{"formula": "Pd(NO3)2", "sg": "P21/c", "case": "holes", "xc": "r2SCAN + spin-orbit coupling", "Seebeck coefficient α for a doping density of 1e+18/cm³ at 900 K [μV/K]": 812, "Seebeck coefficient α for a doping density of 1e+19/cm³ at 900 K [μV/K]": 614, "Seebeck coefficient α for a doping density of 1e+20/cm³ at 900 K [μV/K]": 416, "Seebeck coefficient α for a doping density of 1e+21/cm³ at 900 K [μV/K]": 215}
{"formula": "NdNi9Si2", "sg": "I41/amd", "xc": "r²SCAN", "remark": "metallic, and in good metals electrons carry most of the heat", "bulk/shear modulus ratio": 2.19, "compressional wave velocity [km s⁻¹]": 6.01, "transverse acoustic velocity [km s⁻¹]": 3.20, "average sound speed v_avg [km s⁻¹]": 3.58, "TD [K]": 463, "minimum phonon thermal conductivity [W m⁻¹ K⁻¹]": 1.3}